DFT results

When Zr₂Ag intermetallic in Cmmm is calculated with PET-OMAD-S (machine-learned potential), the unit cell volume (12 atoms) is 239.4 Å³. When lithium zinc silicide (Li₄ZnSi₂) in R-3m is calculated with r2SCAN+rVV10, the cell volume V (hexagonal axes) is 664.9 Å³ and the number of atoms in the cell is 42. We ran HSE06 on thallium gold sulfide (TlAuS₂) in P4/mbm and found that its unit-cell volume is 206.9 Å³ and its number of atoms in the cell is 8. We ran OFR2 on Zn₅GaSn intermetallic in P4/mmm and found that its volume of the conventional unit cell is 121.3 Å³ and its number of atoms in the cell is 7. When magnesium zinc oxide (MgZnO₂) in P-4m2 is calculated with SevenNet-l3i5 (machine-learned potential), the volume of the unit cell is 49.33 Å³, the number of atoms in the cell is 4 and the volume per atom is 12.33 Å³. We ran EAM (force field) on Ag₄Al₅ intermetallic in P-1 and found that its unit cell volume is 150.3 Å³, its number of atoms in the cell is 9 and its volume per atom is 16.70 Å³. We ran AM05 on HZO (HfZrO₄) in P-4m2 and found that its volume of the unit cell is 65.75 Å³, its number of atoms in the cell is 6 and its volume per atom is 10.96 Å³. We ran vdW-DF2 on ZrPd intermetallic in Cmcm and found that its cell volume V is 165.1 Å³ and its number of atoms in the cell is 8. When LiSrAlH6 in F-43m is calculated with r2SCAN, the volume of the unit cell is 398.5 Å³ and the number of atoms in the cell is 36. When GdIr intermetallic in P6₃/mmc is calculated with PBEsol+U, the conventional cell volume (4 atoms) is 91.23 Å³. When platinum palladium selenide (Pt₂PdSe₆) in P-31c is calculated with rVV10, the volume of the conventional unit cell (18 atoms) is 390.0 Å³. When Ca₅Mg₄Al intermetallic in P4/mmm is calculated with HSE06, the conventional cell volume is 304.0 Å³ and the number of atoms in the cell is 10. When Nb₃Ni₄ intermetallic in I4/mmm is calculated with SG4, the cell volume (Z = 2) is 189.8 Å³. When Ge₃P₄ in P31c is calculated with PBEsol, the conventional cell volume is 595.4 Å³ and the number of atoms in the cell is 28. We ran SOGGA on IrWO4 in I41md (remark: doubtful) and found that its unit cell volume is 263.4 Å³, its number of atoms in the cell is 24 and its volume per atom is 10.98 Å³. We ran HSE06 on Si3Se4 in C2/m and found that its volume of the conventional unit cell (14 atoms) is 290.4 Å³. We ran vdW-DF-cx on strontium scandium antimonide (SrScSb) in P4/nmm and found that its unit-cell volume is 175.5 Å³ and its number of atoms in the cell is 6. When bismuth sulfide (Bi₂S₃) in Pccn is calculated with r2SCAN, the unit cell volume is 584.8 Å³, the number of atoms in the cell is 20 and the volume per atom is 29.24 Å³. When PbHgSTe in Pmm2 is calculated with r2SCAN, the unit-cell volume (4 atoms) is 121.7 Å³ and the volume per atom is 30.41 Å³. When magnesium thallium nickel fluoride (MgTl₂NiF₇) in Imma is calculated with PBE+U, the unit cell volume (44 atoms) is 654.7 Å³. We ran r2SCAN on cesium lithium zinc oxide (CsLiZnO₂) in I-4m2 and found that its unit cell volume is 151.9 Å³ and its number of formula units Z is 2. We ran r2SCAN on scandium titanium niobium oxide (ScTiNbO₆) in P4₂ and found that its volume of the conventional unit cell (Z = 4) is 411.5 Å³. We ran r2SCAN+rVV10 on C3S8 in P-1 and found that its cell volume (Z = 2) is 447.5 Å³. When ZrTi6N7 in R-3m is calculated with LAK, the cell volume V (hexagonal axes, Z = 3) is 426.5 Å³ and the volume per atom is 10.15 Å³.